Simulation summary

According to r²SCAN+rVV10, a (100)-oriented surface of C8H16FeN4Na2O4S2 (P21/c) (terminated by H0.5O0.5 (out of HON) over 0.5 H (out of 2 H), a half-occupied layer of Na, 1.5 H (out of 2 H), H0.5O0.5N (out of HON) and H, from the bulk band edges) has a surface electron affinity (EA) of 1.86 eV.
According to r²SCAN+U+rVV10, Cs2CaMnCl6 (Fm-3m) has a Mn–Cl nearest-neighbor distance of 2.53 Å, a Ca–Cl nearest-neighbor distance of 2.69 Å and a Cs–Cl nearest-neighbor distance of 3.69 Å.